DFT results

NaAlO2 (sodium aluminate) (I-42d) / DFT (PBEsol) / unit cell volume (16 atoms) 195.1 Å³
Nb4C2SnS (P-6m2) / MS2 / unit cell volume 118.7 Å³ / number of atoms in the cell 8
RbAuC2 (P4/mmm) / DFT (PBEsol) / unit cell volume 102.9 Å³ / number of formula units Z 1
LiTiPtGa (F-43m) / TPSS / unit-cell volume 227.2 Å³ / number of atoms in the cell 16
MgLaCu (P4/nmm) / DFT (PBEsol) / cell volume (Z = 2) 136.5 Å³
CoNiZn8O10 (Cm) / PBE+U / unit cell volume 494.8 Å³ / number of formula units Z 2
HfNi7As2 (I4/mmm) / PET-OMAD-S (machine-learned potential) / volume of the conventional unit cell 257.7 Å³ / number of atoms in the cell 20
Zr3Si2 (P4/mbm) / r2SCAN meta-GGA / cell volume (10 atoms) 187.2 Å³
PbVS3 (P63/mmc) / MACE-MPA-0 (machine-learned potential) / volume of the unit cell 203.8 Å³ / number of formula units Z 2 / volume per atom 20.38 Å³
CdRu2Al3 (P4/mmm) / PET-OMAD-S (machine-learned potential) / unit cell volume (Z = 1) 87.93 Å³ / volume per atom 14.66 Å³
YAlCO (R-3m) / r2SCAN+rVV10 / unit cell volume (hexagonal axes, 24 atoms) 312.2 Å³
Sn (tin) (Cmmm) / PBEsol+D3(BJ) (remark: doubtful: it relaxed to a cell whose proportions differ from the given one's by over 8%) / unit-cell volume 53.46 Å³ / number of atoms in the cell 2 / volume per atom 26.73 Å³
Mg7Zn2As2Te6 (P-3m1) / r2SCAN+rVV10 / unit cell volume (Z = 1) 404.6 Å³
ZrSc2Al9 (P-3m1) / DFT-LDA / unit-cell volume (12 atoms) 196.2 Å³ / volume per atom 16.35 Å³
LiY4Zn2Al (R-3m) / SG4 / volume of the unit cell (hexagonal axes) 546.3 Å³ / number of atoms in the cell 24 / volume per atom 22.76 Å³
CsAu (Fm-3m) / HSE06 hybrid DFT / unit-cell volume 415.7 Å³ / number of formula units Z 4